First-principles data

[r2SCAN+D3(BJ)] titanium vanadium tantalum sulfide TiVTaS6 in P3m1, no. 156: formation enthalpy = -1.31 eV per atom
[PBE0] molybdenum germanide Mo5Ge3 in P63/mcm, no. 193: formation enthalpy = -0.01 eV per atom
[PBEsol] Sb5O7I in P21/c, no. 14 (remark: it relaxed far from the starting structure): formation enthalpy = -1.23 eV per atom
[r2SCAN] intermetallic Ni9InGa2 in P4/mmm, no. 123: formation enthalpy = -0.19 eV per atom